DFT results

We ran r2SCAN+rVV10 on HgCdTe2 (#62) and found that its mean on-site interatomic force constant (IFC) for Hg is 69 N/m, its mean on-site interatomic force constant (IFC) for Cd is 74 N/m and its mean on-site interatomic force constant (IFC) for Te is 94 N/m.